Calculated properties

intermetallic Mg$_3$Mn$_2$Ga (space group Fd$\bar{3}$m) by r²SCAN => atomic volume 18.5 Å³/atom
thallium strontium tin telluride Tl$_2$SrSnTe$_4$ (space group I$\bar{4}$2m) by GGA-PBEsol => atomic volume 32.5 Å³/atom
lanthanum cobalt germanide La$_{12}$Co$_6$Ge (space group Im$\bar{3}$) by r²SCAN => atomic volume 27.3 Å³/atom
A15 V$_3$Ga by r2SCAN0 => atomic volume 14.9 Å³/atom
intermetallic Fe$_2$MoAl (space group Fm$\bar{3}$m) by r²SCAN => atomic volume 13.0 Å³/atom
zirconium sulfide Zr$_5$S$_2$ (space group C2/c) by r²SCAN => atomic volume 19.6 Å³/atom
Ba3CaZn8 (space group P3m1) by r²SCAN => atomic volume 23.7 Å³/atom
ScGeNbO$_6$ (space group P$\bar{1}$) by r²SCAN => atomic volume 10.8 Å³/atom
calcium vanadium molybdenum oxide CaVMoO$_6$ (space group Cc) by r2SCAN+U => atomic volume 12.5 Å³/atom
potassium mercury telluride K$_2$HgTe (space group Fm$\bar{3}$m) by DFT-LDA => atomic volume 31.3 Å³/atom
intermetallic TiNi$_2$ (space group Fd$\bar{3}$m), +0.8% [001] uniaxial strain by DFT-LDA => atomic volume 11.7 Å³/atom
barium manganese tin telluride Ba$_2$MnSnTe$_5$ (space group Cmc2$_1$) by r2SCAN+rVV10 => atomic volume 35.4 Å³/atom
intermetallic CuAgIn (space group Cc) by GGA-PBEsol => atomic volume 16.8 Å³/atom
orthorhombic Al$_2$W$_3$O$_{12}$ by optB86b-vdW => atomic volume 15.5 Å³/atom
Li4CrW3O12 (space group P1) by r2SCAN+U => atomic volume 10.1 Å³/atom
platinum thallium arsenide Pt$_5$TlAs (space group P4/mmm) by r²SCAN => atomic volume 16.8 Å³/atom
Be$_4$CdPo$_5$ (space group I$\bar{4}$) by SCAN => atomic volume 27.0 Å³/atom
SrCaNI (space group R$\bar{3}$m) by SCAN+rVV10 => atomic volume 24.6 Å³/atom
Y3Ir8B6 (space group Fmmm) by r²SCAN => atomic volume 13.6 Å³/atom
calcium lead hafnium oxide CaPbHf$_2$O$_6$ (space group Imm2) by DFT-LDA => atomic volume 12.8 Å³/atom
ordered Sn$_{0.6}$Si$_{0.4}$ (space group R3m), +1.6% [11$\bar{2}$0] uniaxial strain by GGA-PBEsol => atomic volume 28.7 Å³/atom
thorium iridium antimonide ThIrSb (space group F$\bar{4}$3m) by r2SCAN+rVV10 => atomic volume 25.2 Å³/atom
RbTlSbF$_5$ (space group Cmcm) by r²SCAN => atomic volume 18.7 Å³/atom
intermetallic Pd$_3$Pt$_3$Cu$_4$ (space group P2/m), superlattice period 1 + 1 by r2SCAN+D3(BJ)-ATM => atomic volume 13.7 Å³/atom